DFT results

magnesium selenide (MgSe) [R3m, No. 160] was studied in r2SCAN and r2SCAN+rVV10, where its maximum Pockels coefficient r_max equals 0.61 pm/V, its max. electro-optic FOM (n³r) equals 5.44 pm/V and its maximum electro-optic figure of merit n³r/ε (ε along the field) equals 0.79 pm/V.
SnO [Pca21] was studied in r2SCAN and r2SCAN+rVV10, where its maximum Pockels coefficient r_max equals 1.52 pm/V, its max. electro-optic FOM (n³r) equals 23.4 pm/V and its maximum electro-optic figure of merit n³r/ε (ε along the field) equals 1.87 pm/V.
Within r²SCAN, CuNbO3 [P2_1/c, No. 14] is found to have a maximum Pockels coefficient r_max of 0.00 pm/V, a max. electro-optic FOM (n³r) of 0.00 pm/V and a maximum electro-optic figure of merit n³r/ε (ε along the field) of 0.00 pm/V.
K2NdP5O15 [Cc, No. 9] was studied in r²SCAN, where its maximum Pockels coefficient r_max equals 0.72 pm/V, its max. electro-optic FOM (n³r) equals 2.91 pm/V and its maximum electro-optic figure of merit n³r/ε (ε along the field) equals 0.40 pm/V.